Calculated properties

PET-MAD-S 1.6 (machine-learned potential) predicts that NiMnTaTi [F-43m, #216] (+1% biaxial strain in the (001) plane, other dimensions held) has a lowest zone-centre optic mode frequency (negative when imaginary) of 85.73 cm-1.

HSE06 + SOC gives holes in LaAg3S3 [R-3] a Seebeck coefficient α for a doping density of 1e+18/cm³ at 900 K of 769 μV/K, a Seebeck coefficient α for a doping density of 1e+19/cm³ at 900 K of 570 μV/K, a Seebeck coefficient α for a doping density of 1e+20/cm³ at 900 K of 372 μV/K and a Seebeck coefficient α for a doping density of 1e+21/cm³ at 900 K of 176 μV/K.

DFT (r2SCAN) predicts that face-centered cubic elemental tantalum has an electronic density of states near the Fermi level (within about 0.2 eV) of 1.107 states/eV per atom and an average Fermi velocity of 5.854 10⁵ m/s.

r²SCAN with HSE06 band edges predicts that Mg on Tb's site in Tb3WO6(BO3) [P63] (in the growth that favours it most) (remark: further charges may be stable) has a defect formation energy ΔHD,q (q = +1, EF = EV) of 1.39 eV, a defect formation energy ΔHD,q (q = 0, EF = EV) of 2.43 eV and a defect formation energy ΔHD,q (q = -1, EF = EV) of 3.65 eV.

DFT (r2SCAN) predicts that the 193Ir Mössbauer spectrum of Ir₂RhCr₃ [Imma, #74] has an average isomer shift relative to Ir metal of 1.17 mm/s.

r²SCAN+rVV10 gives RhVTe4 [P2/m] a Fermi-level DOS including spin-orbit effects of 0.65 per eV per atom.

DFT (r2SCAN) predicts that MoTi₂Si [P4/mmm, #123] has a reflectivity (450 nm) of 56 %, a reflectivity (550 nm) of 56 %, a reflectivity (633 nm) of 57 % and a reflectivity (650 nm) of 56 %.

DFT (r2SCAN) predicts that ScMgHfFe [P4mm] has a logarithmic derivative of the magnetic moment with respect to volume of 1.44 and a bulk modulus B of 66.7 GPa.

DFT (r2SCAN) predicts that the 121Sb Mössbauer spectrum of CuZnSb [F-43m] has an isomer shift at Sb nuclei (InSb standard) of 0.11 mm/s and an electric quadrupole interaction parameter eQV_zz for antimony of 0.00 mm/s.

DFT (r2SCAN) predicts that Au₄Mg₂Sr₃ [C2/m, #12] has a formation enthalpy of -0.7 eV/atom.

r²SCAN + SOC predicts that electrons in Bi2(SeO3)2(SeO4) [C2/c] has a Seebeck coefficient α for a doping density of 1e+18/cm³ at 900 K of -784 μV/K, a Seebeck coefficient α for a doping density of 1e+19/cm³ at 900 K of -586 μV/K, a Seebeck coefficient α for a doping density of 1e+20/cm³ at 900 K of -388 μV/K and a Seebeck coefficient α for a doping density of 1e+21/cm³ at 900 K of -197 μV/K.

r²SCAN + SOC gives NbCu₂NaS₄ [Ama2, #40] a ratio of a-axis electrical conductivity to relaxation time at 900 K without doping of 0.00015 ×10¹⁸ per Ω m s, an undoped electrical conductivity over relaxation time along the b axis at 900 K of 7.8e-06 ×10¹⁸ per Ω m s and a relaxation-time-normalized electrical conductivity of the undoped crystal parallel to the c axis at 900 K of 8.9e-05 ×10¹⁸ per Ω m s.

r²SCAN+rVV10 predicts that C₂₂H₁₆AgN₂O₈S₈ [P-1, #2] has an ε2 at 0.5 eV excluding the intraband (Drude) term of 0.35, an ε2 at 0.75 eV excluding the intraband (Drude) term of 0.37, an ε2 at 1 eV excluding the intraband (Drude) term of 0.01, an ε2 at 1.25 eV excluding the intraband (Drude) term of 1.2, an ε2 at 1.5 eV excluding the intraband (Drude) term of 2.5 and an ε2 at 2 eV excluding the intraband (Drude) term of 0.05.

HSE06 + SOC gives free carriers (electrons) in NbAgCs₂S₄ [Fddd, #70] a Seebeck coefficient α for a doping density of 1e+18/cm³ at 300 K of -681 μV/K, a Seebeck coefficient α for a doping density of 1e+19/cm³ at 300 K of -482 μV/K, a Seebeck coefficient α for a doping density of 1e+20/cm³ at 300 K of -284 μV/K and a Seebeck coefficient α for a doping density of 1e+21/cm³ at 300 K of -98 μV/K.

DFT (r2SCAN) gives MnBaSbF [P4/nmm, #129] a Curie–Weiss θ of -1670 K.

DFT (r2SCAN) gives PuCaLi₂F₈ [I-4, #82] a distance to the convex hull of 0.0 meV per atom, a cohesive energy Ec of 5.06 eV/atom, a D_calc of 5.09 g/cm^3 and a ΔHf (incl. SOC) of -3.783 eV/atom.

DFT (r2SCAN) predicts that zinc nickel cyanide (ZnNi(CN)₄) [P4₂/mcm, #132] has a D_calc of 2.13 g/cm^3, a ΔE vs. competing phases of 239 meV per atom and a cohesive energy Ec of 5.41 eV/atom.

r²SCAN+rVV10 with HSE06 band edges predicts that As(In) in luzonite-type In₀.₇₅Ga₀.₂₅As [P-43m, #215] (in the growth that favours it most) (remark: further charges may be stable) has a defect formation energy ΔHD,q (q = +2, EF = EV) of 0.55 eV and a defect formation energy ΔHD,q (q = +1, EF = EV) of 0.86 eV.

DFT (r2SCAN) gives Er₃NdS₆ [P2₁/m, #11] an electron Fröhlich parameter αe of 1.53, a conduction-band polaron binding energy of 58 meV, an electron polaron effective mass of 0.95 mₑ, a hole Fröhlich coupling constant of 1.64, an E_bind of the hole polaron of 63 meV and a m* (hole polaron) of 1.0 mₑ.

HSEsol gives BiAlMg₂O₆ [R3, #146] (+1.6% biaxial strain in the (0001) plane, other dimensions held) a calculated energy band gap of 3.0 eV.

DFT (PBEsol) gives plutonia (PuO₂) [I4₁/amd, #141] a D_calc of 9.217 g/cm^3, an average nearest-neighbour interatomic distance of 2.182 Å, a unit cell dimension a of 4.231 Å, a unit-cell parameter c of 11.11 Å and a mean bond length between the Pu site and its 6 nearest neighbours of 2.202 Å. In the lab, PuO2 (Fm-3m) shows a density of 11.5 g/cm³ (theoretical density).

DFT (r2SCAN) gives amorphous Si₀.₈Al₀.₂OxNy (N/(N+O) = 0.71) (remark: a learned potential made the glass) a static dielectric constant ε0 of 8.463.

r²SCAN + SOC gives hole carriers in Ga₂P₃O₉F₃ [P6₃/m, #176] (remark: The holes are so heavy that they may hop rather than move in bands, which the calculation assumes) a peak thermoelectric power factor per relaxation time at 300 K of 3.9 ×10¹⁰ W/(m K² s), a peak thermoelectric power factor per relaxation time at 600 K of 4.4 ×10¹⁰ W/(m K² s) and a peak thermoelectric power factor per relaxation time at 900 K of 4.7 ×10¹⁰ W/(m K² s).

r²SCAN+U predicts that FeMg₂AsO₆ [R3, #146] has a bulk modulus B of 186 GPa.